Computed values

HSE06+D3 run on β-selenium tetrachloride finished: volume of the unit cell (80 atoms) = 2134 Å³
r2SCAN run on VTi5C6 (space group C2/m, no. 12) finished: cell volume V (24 atoms) = 238.3 Å³
revTPSS run on Mo3Nb4Ti (space group Pmmm, no. 47) finished: volume of the conventional unit cell (Z = 1) = 132.6 Å³
r2SCAN run on Sn5SSe2Te2 (space group I4mm) finished: cell volume = 589.4 Å³, number of formula units Z = 2